Q: What does r²SCAN give for Co$_3$Si (space group Pmmn)?
A: The energy of formation is -0.19 eV per atom.